{"formula": "Cd2SeTe(001)/Hf interface", "xc": "r²SCAN", "interfacial energy [J/m2]": -0.31}
{"formula": "ordered InAs0.8Sb0.2", "sg": "R3m, no. 160", "xc": "PET-OMAD-S (machine-learned potential)", "lowest zone-centre optic mode frequency (negative when imaginary) [1/cm]": 27.50}
{"formula": "Sr2InIrO6", "sg": "C2/m, no. 12", "xc": "r²SCAN", "density of states effective mass for electrons [m₀]": 6.6, "conduction-band effective DOS at room temperature [per cm³]": 4.2e+20, "energy separation to the next conduction band of the same spin [eV]": 0.00, "hole effective mass [m₀]": 5.0, "density-of-states mass md* for holes [m₀]": 5.6, "hole effective density of states (Nv) at room temperature [per cm³]": 3.3e+20}
{"formula": "CaCu2Zn2", "sg": "I4/mmm, no. 139", "xc": "r²SCAN", "average Bader charge of Ca [e]": 1.41, "average Bader charge of Cu [e]": -0.62, "average Bader charge of Zn [e]": -0.09}
{"formula": "Co3Pd3Pt2", "sg": "Cmmm, no. 65", "xc": "r²SCAN", "C11 [GPa]": 278, "C12 [GPa]": 154, "C13 [GPa]": 181, "C22 [GPa]": 271, "C23 [GPa]": 167, "C33 [GPa]": 266}
{"formula": "K2CaNpF8", "sg": "I-4m2", "case": "237Np Mössbauer spectrum", "xc": "r²SCAN", "Np Mössbauer isomer shift with respect to NpAl2 [mm/s]": -4}
{"formula": "In2Al", "sg": "C2/c", "xc": "r²SCAN", "E_form [eV atom⁻¹]": 0.09}
{"formula": "AlGaAs2(001) (P-4m2) [zincblende (100)]/NaN3(01-12) (R-3m) interface", "xc": "r2SCAN+rVV10", "work of separation [J/m2]": 0.37, "closest atomic contact across the interface [Å]": 2.19, "interface dipole [eV]": 1.55}
{"formula": "Sr2Ag5In4", "sg": "Fmmm, no. 69", "xc": "r²SCAN", "avg. Bader vol. (Sr) [Å^3]": 21.8, "avg. Bader vol. (Ag) [Å^3]": 25.5, "avg. Bader vol. (In) [Å^3]": 26.1}
{"formula": "Pd3Tl2Se2", "sg": "R-3m", "xc": "r²SCAN", "remark": "metallic, and in good metals electrons carry most of the heat", "ratio of bulk modulus to shear modulus": 2.95, "longitudinal elastic wave velocity (vl) [km/s]": 2.82, "transverse acoustic velocity [km/s]": 1.36, "Debye sound velocity vD [km/s]": 1.53, "Debye temperature [K]": 164, "minimum lattice thermal conductivity [W/mK]": 0.40}
{"formula": "V12RuGe3", "sg": "Pmmm, no. 47", "case": "Ge_V (q = 0) (site 1 of 5), 32-atom host supercell, chemical potentials taken from the elemental phases", "xc": "HSE", "remark": "doubtful: it includes the strain energy of another functional's geometry", "energy of formation [eV]": 0.16}
{"formula": "RbK2LaBr6", "sg": "R3, no. 146", "case": "(0001) in-plane biaxial strain of +1%", "xc": "GGA-PBEsol", "strain energy [meV per atom]": 0.473, "direction-averaged in-plane stress σip (positive for tension) [GPa]": 0.188}
{"formula": "MgCd3SeSTe2", "sg": "Cm, no. 8", "xc": "B3PW91", "theoretical band-gap energy [eV]": 2.00}
{"formula": "SrLa2O4 (100)", "sg": "I-42d, no. 122", "xc": "r²SCAN", "remark": "may be polar", "specific surface energy [J/m2]": 1.32}
{"formula": "Ni3P(110) (I-4)/BaMg2Bi2(0001) (P-3m1) interface", "xc": "r2SCAN+rVV10", "remark": "this method failed a lab check: work of separation", "work of separation [J/m2]": 1.47}
{"formula": "Ba3MgPtO6", "sg": "R-3c", "case": "(10-11) surface, ending in O over BaMg and, on the other side, ending in Ba over O", "xc": "r²SCAN", "mean E_surf [J/m2]": 1.13, "occupied surface-state energy relative to the VBM [eV]": 0.45, "onset of empty surface states below the bulk CB edge [eV]": 1.60, "half the trace of the mean surface stress tensor (tensile positive) [N/m]": 0.5}